Formula & Symmetry & Theory & Volume of the unit cell (hexagonal axes, Z = 3) [Å³] \\
\hline
Ti3C2 & R3m & PET-OMAD-S (machine-learned potential) & 177.3 \\